DFT results

r²SCAN predicts that Cs3ErAs2 in Pccm has a unit cell volume (Z = 2) of 521.0 Å³.
r²SCAN gives Fe3O2F4 in P4_2/mnm a unit cell volume of 199.3 Å³, a number of formula units Z of 2 and a volume per atom of 11.07 Å³.
PET-OMat-S (machine-learned potential) predicts that Sr4N2Se in Cmcm has a unit cell volume (Z = 4) of 687.1 Å³ and a volume per atom of 24.54 Å³.
PBEsol gives La4Al3GaO12 in P-1 a unit cell volume (20 atoms) of 220.3 Å³ and a volume per atom of 11.02 Å³.
LDA gives InAlO3 in R32 a unit cell volume (hexagonal axes) of 311.1 Å³, a number of formula units Z of 6 and a volume per atom of 10.37 Å³.
MACE-MPA-0 (machine-learned potential) predicts that Zn7S2Te5 in R3m has a unit cell volume (hexagonal axes) of 1136 Å³ and a number of atoms in the cell of 42.
r²SCAN-L predicts that Cs2LiInCl6 in P-3m1 has a unit cell volume (10 atoms) of 282.4 Å³.
rev-vdW-DF2 gives W2Mo2Se3Te5 in P3m1 a unit cell volume of 282.1 Å³ and a number of formula units Z of 1.
HSE06+D3 gives Cd(OH)F in Pmn2_1 a unit cell volume of 90.88 Å³ and a number of atoms in the cell of 8.
r²SCAN predicts that Sr2Mg5In5 in Pmmm has a unit cell volume (Z = 1) of 327.7 Å³.
MACE-MPA-0 (machine-learned potential) gives HfZrGe2O8 in Cm a unit cell volume (24 atoms) of 318.7 Å³.
MACE-MPA-0 (machine-learned potential) predicts that Ni2AuAl4 in R-3m has a unit cell volume (hexagonal axes) of 336.8 Å³ and a number of atoms in the cell of 21.
r²SCAN+SOC predicts that FrLi3S2 in P-3m1 has a unit cell volume of 201.3 Å³ and a number of atoms in the cell of 6.
PET-OMat-S (machine-learned potential) predicts that BaZn2Sn2 in P4/nmm has a unit cell volume of 264.4 Å³ and a number of atoms in the cell of 10.
r²SCAN+D3(BJ)-ATM predicts that YSc4N5 in I4/m has a unit cell volume (20 atoms) of 239.6 Å³.
r²SCAN predicts that Cm2Mn2Ga in Immm has a unit cell volume (10 atoms) of 219.2 Å³.
r²SCAN gives cerussite (PbCO3) in Pnma a unit cell volume of 269.8 Å³ and a number of formula units Z of 4.
r²SCAN predicts that YAuGe in P6_3mc has a unit cell volume of 264.2 Å³ and a number of atoms in the cell of 12.
r²SCAN gives rhombohedral Ni3Se2 in R32 a unit cell volume (hexagonal axes, 15 atoms) of 222.9 Å³ and a volume per atom of 14.86 Å³.
PBE predicts that TaNbC2 in R-3m has a unit cell volume (hexagonal axes) of 134.9 Å³ and a number of formula units Z of 3.
LDA predicts that V4As2CN in P-3m1 has a unit cell volume of 89.77 Å³, a number of atoms in the cell of 8 and a volume per atom of 11.22 Å³.
r²SCAN predicts that MgPb3SnS5 in R3m has a unit cell volume (hexagonal axes) of 732.5 Å³ and a number of atoms in the cell of 30.
r²SCAN gives SrFeAsO in Cmc2_1 a unit cell volume (16 atoms) of 328.2 Å³.
LAK predicts that SrHfO3 in Imma has a unit cell volume of 276.8 Å³, a number of atoms in the cell of 20 and a volume per atom of 13.84 Å³.
rMS-RPBEl predicts that CoNi2In in I-4m2 has a unit cell volume (Z = 2) of 103.3 Å³ and a volume per atom of 12.92 Å³.
HSE06 predicts that Ba2Au in P-3m1 has a unit cell volume of 154.7 Å³, a number of formula units Z of 1 and a volume per atom of 51.57 Å³.
r²SCAN gives Hf2Zr4Ru5Pd2Ag2 in I4/mmm a unit cell volume of 514.8 Å³ and a number of formula units Z of 2.
r²SCAN+rVV10 predicts that La2PS in P4/mmm has a unit cell volume of 105.6 Å³ and a number of atoms in the cell of 4.
EAM (force field) gives FeCoNi in P3m1 a unit cell volume of 34.02 Å³, a number of atoms in the cell of 3 and a volume per atom of 11.34 Å³.
PBEsol predicts that Ir3Co5 in Pmm2 has a unit cell volume of 94.26 Å³, a number of atoms in the cell of 8 and a volume per atom of 11.78 Å³.
r²SCAN gives Sc5SbSe5 in C2/m a unit cell volume of 505.6 Å³, a number of atoms in the cell of 22 and a volume per atom of 22.98 Å³.
r²SCAN gives KCu2Se2 in I4/mmm a unit cell volume of 214.3 Å³ and a number of formula units Z of 2.